According to DFT (r2SCAN), Ti₃GeN in Cmcm (spin-orbit: if heavy) has a resistivity at 300 K of a square wire 8 nm wide in r2SCAN, with any correction for spin-orbit coupling of 23.0 μΩ cm.